Computed values

## Sr2GeO4 (Pna21), interstitial beryllium atom
r²SCAN results
volume change on inserting one Be atom: 20.9 Å^3
net cell magnetic moment change ΔM for one added Be atom: 0.00 μB